Calculated properties

When Ge on Zr's site in ZrO2 (space group Pca21) (in the growth that favours it most) is calculated with r²SCAN with HSE06 band edges, the formation energy with Fermi level in mid gap is 1.52 eV.

We ran PET-OMat-S (machine-learned potential) on Ba2La2InGa3Al4 (space group I4mm, tetragonal) and found that its energy of formation is -0.40 eV per atom.

We ran DFT-r2SCAN on NASICON-type CsHf2(PO4)3 and found that its static permittivity is 8.7.

When cubic C(100) on Nb2O5(111) is calculated with r²SCAN+rVV10 with HSE06 band edges, the valence offset (film less substrate) is 2.42 eV and the conduction offset (film less substrate) is 3.62 eV.

We ran DFT-r2SCAN on the (113) surface of Mn2Ni5Ge (space group P4/mmm) and found that its surface energy is 1.91 J/m².

When AgSe2Br6 (space group P-1, triclinic) is calculated with r²SCAN+rVV10, the energy above hull is 35 meV/atom, the cohesive energy is 2.11 eV/atom and the density is 4.54 g/cm³.

We ran DFT-r2SCAN on TaV4Mn5 (space group P4/mmm, tetragonal) and found that its elastic constant (C11) is 226 GPa, its elastic constant (C12) is 38.7 GPa, its elastic constant (C13) is 70.1 GPa, its elastic constant (C33) is 151 GPa, its elastic constant (C44) is 86.9 GPa and its elastic constant (C66) is 74.0 GPa.

When amorphous Sn69Ga31 oxide is calculated with r²SCAN+rVV10 (remark: a learned potential made the glass), the density is 6.247 g/cm³, the Young's modulus is 132 GPa, the mean coordination of the cations is 5.56, the mean bond length is 2.024 Å and the formation energy is -1.81 eV/atom.